Calculated properties

compound & symmetry & method & remark & ΔE$_{mix}$ vs. Pnnm RbNa$_{2}$AgO$_{2}$ and Pnnm RbNa$_{2}$AgS$_{2}$ [meV atom⁻¹] \\
\hline
RbNa2AgSO & Pmn21 & r2SCAN & doubtful: the cell and its end members may not have kept one structure & 22.10 \\